First-principles data

Fe2MoP12 [Pbcn, No. 60], iron vacancy (V_Fe); r2SCAN with HSE06 band edges (remark: further charges may be stable); transition level above valence band (0/-1) 0.15 eV; transition level below conduction band (0/-1) 0.49 eV
Bi7La3 [Cmmm, No. 65], (1 0 0) surface, 9.7 Å slab; HSE06 (remark: doubtful: it includes the strain energy of another functional's geometry); surface energy 0.42 J/m²